Computed values

With PBEsol, we obtain for monoclinic Ba2HfZrP4 (space group P2/m) a unit cell volume of 189.5 Å³, a number of formula units Z of 1 and a volume per atom of 23.69 Å³.
Calculations on orthorhombic Ba2CaHfZr2O9 (space group Amm2) with PBE yield a unit cell volume of 443.9 Å³, a number of atoms in the cell of 30 and a volume per atom of 14.80 Å³.
With SevenNet-0 (machine-learned potential), we obtain for Ba2PtSi (space group R3m) a unit cell volume (hexagonal axes, Z = 3) of 443.6 Å³ and a volume per atom of 36.97 Å³.
With rev-vdW-DF2, we obtain for Ga2GeTe (space group I-42d) a unit cell volume (16 atoms) of 434.7 Å³.
With PBE, we obtain for trigonal In4Ga4P3As5 (space group P3m1) a unit cell volume of 408.3 Å³ and a number of formula units Z of 1.
With PET-OMat-S (machine-learned potential), we obtain for hexagonal Zr2S (space group P6_3/mmc) a unit cell volume of 122.3 Å³, a number of atoms in the cell of 6 and a volume per atom of 20.38 Å³.
Calculations on rhombohedral Ti2PSe2 (space group R-3m) with rev-vdW-DF2 yield a unit cell volume (hexagonal axes, Z = 3) of 283.4 Å³.
With r²SCAN+rVV10, we obtain for C4H16B10 (space group C2/c) a unit cell volume of 1006 Å³ and a number of atoms in the cell of 120.
Calculations on tetragonal CoNi2Pd (space group P4/mmm) with PBEsol yield a unit cell volume of 46.09 Å³ and a number of formula units Z of 1.
Calculations on hexagonal LaRu2 (space group P6/mmm) with r²SCAN yield a unit cell volume of 68.28 Å³ and a number of formula units Z of 1.
With r²SCAN, we obtain for ZrSe (space group P63/mmc) a unit cell volume of 79.92 Å³, a number of formula units Z of 2 and a volume per atom of 19.98 Å³.
With r²SCAN+rVV10, we obtain for K12Mg11AlTe12SCl11 (space group P1) a unit cell volume of 1433 Å³, a number of atoms in the cell of 48 and a volume per atom of 29.85 Å³.
Calculations on YInAlP3 (space group I4mm) with PBEsol yield a unit cell volume (12 atoms) of 236.3 Å³.
Calculations on monoclinic Rb3Nd2SmO6 (space group C2/m) with r²SCAN yield a unit cell volume (24 atoms) of 447.4 Å³.
Calculations on trigonal BaGeTeO6 (space group P312) with PBE yield a unit cell volume of 136.5 Å³ and a number of atoms in the cell of 9.
With PET-OMat-S (machine-learned potential), we obtain for hexagonal BP (space group P6_3/mmc) a unit cell volume of 41.50 Å³, a number of atoms in the cell of 4 and a volume per atom of 10.38 Å³.